First-principles data

We ran DFT (r2SCAN) on trigonal magnesium scandium sulfide MgSc2S3 [P-3m1] and found that its unscreened Drude plasma frequency ħω_p is 3.19 eV, its minimum principal-axis bare plasma energy ħω_p,min is 1.03 eV, its position of the lowest plasmon resonance is 2.47 eV, its width of the transparent window on the high-energy side of the plasmon is 0.00 eV and its solar absorptivity of the opaque material is 51 %.

We ran PBE0 on Lu on Hf's site next to interstitial Li in monoclinic HfO2 [P21/c] (remark: some electrons of Lu_Hf–Li_i(-1) may be the host's own; some electrons of Lu_Hf–Li_i(-2) may be the host's own) and found that its (-/2-) charge transition level above the VBM is 6.00 eV.

When monoclinic magnesium cadmium zinc telluride Mg2CdZnTe4 [Pm] is calculated with SevenNet-l3i5 (machine-learned potential), the bulk modulus B0 is 35 GPa.

We ran DFT (r2SCAN) on the (311) surface of Ca2Ru2O7 [Fd-3m] (remark: may be polar) and found that its surface energy is 1.49 J/m2.

We ran rMS-RPBEl on rhombohedral In2Ga3As3Bi2 [R3m] (remark: doubtful: the cell isn't fully relaxed) and found that its atomic volume is 29.3 Å^3/atom.

When orthorhombic barium nickel hafnium oxide BaNi2HfO6 [Pmm2] is calculated with r²SCAN+U, the atomic volume is 12.0 Å^3/atom.

We ran r²SCAN with HSE06 band edges on interstitial O (O_i) in monoclinic rubidium lanthanum tungstate [C2/m] and found that its ZPL energy for hole capture by the -2 charge state is 2.84 eV and its ΔEb (classical, nonradiative hole capture, q = -2) is 0.18 eV.

When orthorhombic BaBiO(BO3) [Pnma] is calculated with DFT (r2SCAN), the per-atom electron population of the occupied B(2p) states is 1.0, the VBM-referenced center of mass of the occupied B 2p partial DOS is -4.11 eV, the per-atom electron population of the occupied O(2p) states is 5.0 and the VBM-referenced center of mass of the occupied O 2p partial DOS is -2.11 eV.

When rhombohedral yttrium tin selenide Y2SnSe [R-3m] is calculated with PET-OMat-S (machine-learned potential), the lowest zone-center optical phonon frequency (negative if imaginary) is 114.5 cm⁻¹.

We ran DFT (r2SCAN) on tetragonal calcium magnesium copper germanide CaMgCuGe2 [I-4m2] and found that its per-atom electron population of the occupied Cu(3d) states is 9.8, its DOS-weighted average of E − EF over occupied Cu 3d states is -3.14 eV, its per-atom electron population of the occupied Ge(4s) states is 1.6, its DOS-weighted average of E − EF over occupied Ge 4s states is -8.89 eV, its per-atom electron population of the occupied Ge(4p) states is 3.8 and its DOS-weighted average of E − EF over occupied Ge 4p states is -2.80 eV.

We ran DFT (r2SCAN) on ferroelectric monobasic potassium phosphate and found that its elastic tensor component C11 is 41.9 GPa, its elastic tensor component C12 is 28.8 GPa, its elastic tensor component C13 is 14.7 GPa, its elastic tensor component C22 is 42.8 GPa, its elastic tensor component C23 is 14.7 GPa and its elastic tensor component C33 is 58.0 GPa.

When orthorhombic Y-In-Sn compound Y2In5Sn [Pbam] is calculated with DFT (r2SCAN), the electric field gradient Vzz at Y is 0.67 ×10²¹ V/m², the (Vxx − Vyy)/Vzz at the Y site is 0.15, the electric field gradient Vzz at Sn is 21.2 ×10²¹ V/m² and the (Vxx − Vyy)/Vzz at the Sn site is 0.11.

When glassy Si20.9La14.1Al5.2O37.7N22.1 is calculated with r²SCAN+rVV10 (remark: a learned potential made the glass; this method failed its lab check; its conductivities tend to be low), the thermal conductivity at 300 K from Allen-Feldman theory is 0.711 W/(m K) and the α(300 K) is 0.356 mm²/s.

We ran DFT-LDA on ZrTi2AgN [P4/mmm] and found that its lowest zone-center optical phonon frequency (negative if imaginary) is 121.1 cm⁻¹.

When cubic Hf-Pd-Cd-Al compound HfPdCdAl [F-43m] is calculated with DFT-LDA, the density of states within about 0.2 eV of the Fermi energy is 0.354 states/eV per atom and the average electron speed at the Fermi level is 6.552 10⁵ m/s.

When monoclinic tantalum hafnium oxide TaHf5O12 [C2/m] (using the TaTi5O12 cell parameters) is calculated with DFT (r2SCAN), the average distance from each atom to its closest neighbor is 1.961 Å and the average distance from the Hf site to its 6 nearest neighbors is 1.987 Å.

When Hg3O(NO3)N [P3m1] is calculated with r²SCAN+D4, the volumetric mass density is 8.41 g/cm^3 and the decomposition energy ΔEd (compound minus competing phases) is 221 meV/atom.

We ran HSE06 + SOC on the junction between In0.1875Al0.8125As0.1875P0.8125 and MgS1−xTex (x = 0.125) (substrate: MgS(110)) (remark: this method failed a lab check: barrier for electrons) and found that its barrier height for electrons going from In0.1875Al0.8125As0.1875P0.8125 to MgS0.875Te0.125 is 0.317 eV.

When ZrSiC2 [Pmm2] is calculated with DFT (r2SCAN), the density of states within about 0.2 eV of the Fermi energy is 0.359 states/eV per atom.

We ran rev-vdW-DF2 on a neutral C interstitial (C_i) in hexagonal strontium silver silicide SrAgSi [P63/mmc] (24-atom cell, chemical potentials of the pure elements) (remark: doubtful: it includes the strain energy of another functional's geometry) and found that its formation enthalpy is 2.14 eV.

When a (100) slab of tetragonal Nb-Mo-Rh compound Nb2MoRh [P4/mmm] (terminated by a half-occupied layer of MoRh, with 2 Nb beneath) is calculated with DFT (r2SCAN), the surface energy is 2.68 J/m2.

When SrRh4Sn2 [P42/mnm] is calculated with DFT (r2SCAN), the (ρλ)_max (worst transport axis) is 25.3 ×10⁻¹⁶ Ω m².

We ran DFT (PBEsol) on tetragonal manganese gallium germanide MnGaGe [P4/nmm] (-1% equibiaxial strain in (001)) and found that its a is 3.853 Å, its cell length c is 5.795 Å, its volumetric mass density is 7.616 g/cm^3, its average distance from each atom to its closest neighbor is 2.495 Å, its distance from manganese to the closest atom in its first coordination shell is 2.503 Å and its distance from Mn to its farthest first-shell neighbor is 2.724 Å. Experiment gives unstrained MnGaGe (Cu2Sb type, P4/nmm) a = 3.963, c = 5.895 Å.

When CaICl2 [P-1] is calculated with DFT (r2SCAN), the r²SCAN bandgap excluding SOC is 1.27 eV.

When mobile electrons in rhombohedral magnesium zinc selenide Mg4ZnSe5 [R3m] is calculated with r²SCAN + SOC, the maximum S²σ/τ at 300 K is 2.0 ×10¹⁰ W/(m K² s), the maximum S²σ/τ at 600 K is 5.3 ×10¹⁰ W/(m K² s) and the maximum S²σ/τ at 900 K is 8.4 ×10¹⁰ W/(m K² s).

When monoclinic scandium plutonium bromide ScPuBr5 [P21/m] is calculated with r²SCAN+rVV10 shifted to the HSE06 gap, the refractive index n along [010] at λ = 589 nm is 1.56, the principal index of refraction at λ = 589 nm with vibration direction 44° from c is 1.77 and the refractive index at 589 nm for light polarized at 45° to a is 2.17.

We ran r²SCAN+rVV10 with HSE06 band edges on Pr substituting for As (Pr_As) in orpiment (arsenious sulfide) (reduced coordinates (0.1, 0.31, 0.23), position 4e) (remark: further charges may be stable) and found that its emission FWHM at 300 K for hole capture in charge state -1 is 0.41 eV.

When monoclinic InBrF2 [C2/m] is calculated with r²SCAN+rVV10, the electric field gradient Vzz at In is 3.89 ×10²¹ V/m², the (Vxx − Vyy)/Vzz at the In site is 0.41, the magnitude of the In quadrupole coupling constant is 72.7 MHz, the highest zero-field quadrupole resonance frequency of the In nuclei is 11.9 MHz, the electric field gradient Vzz at Br is -29.7 ×10²¹ V/m² and the (Vxx − Vyy)/Vzz at the Br site is 0.30.

When Nb substituting for Zr (Nb_Zr) in glassy ZrO2 (site-averaged) is calculated with hybrid DFT (HSE06) (remark: this method missed its lab check; a learned potential made the glass), the vertical defect level above Ev, charge state +1 to 0 is 4.72 eV, the vertical transition level (+1 → 0), depth below the conduction band minimum is 0.49 eV, the vertical defect level above Ev, charge state 0 to +1 is 2.68 eV, the vertical transition level (0 → +1), depth below the conduction band minimum is 2.53 eV, the vertical defect level above Ev, charge state -1 to 0 is 3.45 eV and the vertical transition level (-1 → 0), depth below the conduction band minimum is 1.76 eV.

When rhombohedral Nb-Mo-Cu-Al compound NbMoCuAl3 [R3m] is calculated with DFT (PBEsol), the lowest zone-center optical phonon frequency (negative if imaginary) is 127.8 cm⁻¹.

When V-phase Sc2AlSi2 is calculated with DFT (r2SCAN), the dimensionless electron–phonon coupling (EPC) strength λ is 0.27, the proportion of the total e-ph coupling strength λ carried by the three lowest-lying branches is 14 %, the SC transition temperature (Tc) is 0.00 K, the superconducting critical temperature Tc (anisotropic calculation) is 0.00 K, the γ (with electron-phonon mass enhancement) is 4.6 mJ/(K² mol of formula units) and the N(EF) for both spins is 0.31 per eV per atom.

When interstitial O (O_i) in monoclinic bismuth oxyselenide [C2/c] is calculated with r²SCAN+rVV10 with HSE06 band edges, the ZPL energy for hole capture by the +1 charge state is 0.87 eV and the dFC (hole capture, initial charge state +1) is 0.82 eV.